Computed values

When chalcopyrite BeSiAs$_2$ is calculated with GGA-PBEsol, the volume of the unit cell (Z = 4) is 301.2 Å³.
When SrMgPd2Zn (space group I-4m2) is calculated with PET-MAD-S 1.6 (machine-learned potential), the volume of the unit cell is 207.3 Å³ and the number of atoms in the cell is 10.
When GaGeSbO6 (space group P312) is calculated with HSE06, the volume of the unit cell is 91.80 Å³ and the number of formula units Z is 1.
We ran GFN1-xTB (tight binding) on Ga$_7$N$_2$P$_5$ (space group I$\bar{4}$m2) and found that its volume of the unit cell (28 atoms) is 550.2 Å³.